Q: What does PET-OMAD-S (machine-learned potential) give for In2SeI4 (I4/mmm) (remark: without LO-TO splitting)?
A: The maximum zone-center phonon frequency (no LO-TO splitting) is 153 1/cm.

Task: estimate the r2SCAN+U result for Na2NiTiO4 (C2/c) (remark: without LO-TO splitting).
Answer: maximum zone-center phonon frequency (no LO-TO splitting) 651 1/cm

Q: What does r²SCAN give for Al3P2As (P3m1) (1 GPa) (remark: without LO-TO splitting)?
A: The maximum zone-center phonon frequency (no LO-TO splitting) is 450 1/cm.

Task: estimate the MACE-MPA-0+D3(BJ) (machine-learned potential) result for In3GaSe3S (Cm) (remark: without LO-TO splitting).
Answer: maximum zone-center phonon frequency (no LO-TO splitting) 278 1/cm

Task: estimate the PET-OMat-S (machine-learned potential) result for Mg3Sc4Zr (P4/mmm) (remark: without LO-TO splitting).
Answer: maximum zone-center phonon frequency (no LO-TO splitting) 251 1/cm

Task: estimate the r2SCAN+U result for MgTiV2O8 (P-1) (remark: without LO-TO splitting).
Answer: maximum zone-center phonon frequency (no LO-TO splitting) 1002 1/cm

Task: estimate the HSEsol result for Ta2Al (I4/mmm) (remark: without LO-TO splitting).
Answer: maximum zone-center phonon frequency (no LO-TO splitting) 312 1/cm

Q: What does SevenNet-l3i5 (machine-learned potential) give for YHfIr2 (P4/mmm) (remark: without LO-TO splitting)?
A: The maximum zone-center phonon frequency (no LO-TO splitting) is 176 1/cm.